DFT results

Within QSGW with the vertex, In4 O9 Sc2 (P-3c1, no. 165) is found to have a vertex-corrected QSGW band gap of 5.35 eV and a minimum direct band gap from QSGW with vertex corrections of 5.51 eV.
Within QSGW with the vertex, Cu2 In2 S1 Te3 (C2, no. 5) is found to have a vertex-corrected QSGW band gap of 1.12 eV and a minimum direct band gap from QSGW with vertex corrections of 1.12 eV.
Within QSGW with the vertex, tetragonal barium peroxide (I4/mmm, no. 139) is found to have a vertex-corrected QSGW band gap of 5.57 eV and a minimum direct band gap from QSGW with vertex corrections of 5.57 eV.